Computed values

At the r2SCAN level, SrAgAu (P6̄m2, hexagonal) shows a shear modulus of 18.3 GPa, a Young modulus of 49.0 GPa, a Poisson's ratio ν of 0.34, a crystallographic density D_x of 8.39 g cm⁻³, a K of 44.9 GPa and a universal anisotropy index A^U of 0.65.

At the r2SCAN level, Mg₂PdGa (P6₃/mmc, hexagonal) shows a shear modulus of 43.9 GPa, a Young modulus of 111 GPa, a Poisson's ratio ν of 0.27, a crystallographic density D_x of 5.20 g cm⁻³, a K of 77.4 GPa and a universal anisotropy index A^U of 0.18.